Simulation summary

Compound & Symmetry & Theory & Total spin moment per formula unit [μB] \\
\hline
rhombohedral Fe$_{4}$Mn$_{2}$GeSi & R-3m, #166 & DFT (r2SCAN) & 0.00 \\
Tl2MgPu3O12 & P-1 & r²SCAN+U & 2.00 \\
Th31Hf & Pm-3m & DFT (r2SCAN) & 0.00 \\
SrAu4S3 & C2/m & DFT (r2SCAN) & 0.00 \\